Simulation summary

Au4K4S3Se (Pm)
functional: PBEsol
mean high-frequency relative permittivity: 4.487
directionally averaged long-wavelength refractive index: 2.118

HfTi2Ag (P4/mmm)
functional: r2SCAN
average Bader volume per Ti atom: 14.7 Å^3
average Bader volume per Ag atom: 22.9 Å^3